Computed values

Within r²SCAN+rVV10, cubic CaS(100) on a cubic Na2O(111) substrate is found to have a work of separation per unit area of 0.366 J/m², a shortest nearest-neighbour distance across the interface of 2.30 Å and an interface dipole barrier of 1.90 eV. NpCm2O6 [P-3m1] was studied in DFT-r2SCAN, where its unsigned on-site spin magnetic moment (Np, w/ SOC) equals 0.87 μ_B and its size of the spin moment μS per curium atom with spin-orbit interaction included equals 6.13 μ_B. CuCrZrS4 [P2] was studied in DFT-r2SCAN, where its antiferromagnetic ordering temperature equals 44 K, its TMF equals 85 K, its θCW equals 67 K, its spin wave (SW) bandwidth WSW equals 22 meV, its highest magnon speed equals 2.6 km/s and its spin-wave velocity along the slowest direction equals 0.83 km/s. Within DFT-HSE06, CsCuInCl6 [C2] is found to have a calculated electronic band gap of 2.9 eV. Within DFT-HSE06, rhombohedral germanium(II) telluride (ε_[1-100] = +0.5%, uniaxial) is found to have a lowest q = 0 optical phonon frequency ν_opt (minus sign if imaginary) of 103.2 cm-1. Within DFT-r2SCAN, Ca6As2ON [P4/mmm] is found to have a reflectance at 450 nm of 25 %, a reflectance at 550 nm of 18 %, a reflectance at 633 nm of 11 % and a reflectance at 650 nm of 9 %. MgCo2F6 [R3] was studied in r²SCAN+U and PBEsol+U (remark: signs depend on the cell's orientation), where its d11 equals 0.1 pC/N, its d14 equals 2.6 pC/N, its d15 equals 1.6 pC/N, its d22 equals 0.7 pC/N, its d31 equals 0.3 pC/N and its d33 equals -0.5 pC/N. Within r²SCAN+rVV10, PbNpBr6 [R-3] is found to have a net magnetic moment μ of 0.4 μB/atom. Within DFT-r2SCAN, Sc2N [R-3m] is found to have a bare conduction-electron plasma energy Ep of 3.53 eV, a lowest principal unscreened plasma frequency of 2.03 eV, a lowest bulk plasmon energy of 12.59 eV, a fraction of incident sunlight absorbed by an opaque specimen of 53 %, a visible transmittance T_vis at a film thickness of 10 nm of 47 % and a width of the photon-energy range with hyperbolic dispersion of 0.00 eV. InTiO [P-1] was studied in DFT-r2SCAN (remark: the magnetic order is undecided), where its net magnetic moment μ equals 0.0 μB/atom. Within r²SCAN+U+rVV10, AgCu2CoF8 [P1] is found to have a formation enthalpy of -1.8 eV per atom. Within DFT-r2SCAN, BaSn2O3 [C2/c] is found to have a lowest q = 0 optical phonon frequency ν_opt (minus sign if imaginary) of 33.49 cm-1.